I-42d CuGaS2(101) on P21/c Sr2B2O5(100) by r2SCAN+rVV10 => work of separation 1.23 J/m², shortest distance across 1.89 Å, interface dipole 2.84 eV